crystal  symmetry  system  method  remark  result
Ba2Zn4In3Ge  P-4m2  -  r2SCAN  -  energy above hull 79 meV/atom; cohesive energy 2.47 eV/atom; states at Fermi level 0.44 per eV per atom; unenhanced Sommerfeld coefficient 10.4 mJ/(mol K²); density 6.41 g/cm³
Ag2Te3  Immm  -  r²SCAN+rVV10  -  energy above hull 97 meV/atom; cohesive energy 2.72 eV/atom; states at Fermi level 0.25 per eV per atom; unenhanced Sommerfeld coefficient 3.00 mJ/(mol K²); density 7.04 g/cm³; formation energy with spin-orbit coupling 0.054 eV/atom
a-Si0.63Al0.17Ca0.1Ge0.1O1.815  -  -  r²SCAN+rVV10  a learned potential made the glass  vibrational entropy at 300 K 1.84 k_B per atom; zero-point energy 96.5 meV/atom
La3Rh2Zn4  C2/m  -  r2SCAN  -  energy above hull 40 meV/atom; cohesive energy 3.74 eV/atom; states at Fermi level 0.65 per eV per atom; unenhanced Sommerfeld coefficient 13.77 mJ/(mol K²); density 7.37 g/cm³
Mn2AlB2 MAB phase  -  -2% axial strain in the [001] direction  PBEsol+DMFT  -  electronic heat capacity coefficient γ 14.065 mJ/(mol K²)
Ag5RhBr12  C2/m  -  r²SCAN+rVV10  -  energy above hull 35 meV/atom; cohesive energy 2.54 eV/atom; states at Fermi level 0.71 per eV per atom; unenhanced Sommerfeld coefficient 30.2 mJ/(mol K²); density 5.61 g/cm³
Ru3Co3Ni2Al4  P2/m  (100) surface plane, 18.2 Å thin film  PBEsol+DMFT  -  electronic heat capacity coefficient γ 53.63 mJ/(mol K²)
VFe4Rh  F-43m  -  r2SCAN  -  energy above hull 131 meV/atom; cohesive energy 4.84 eV/atom; states at Fermi level 1.16 per eV per atom; unenhanced Sommerfeld coefficient 16.44 mJ/(mol K²); density 8.24 g/cm³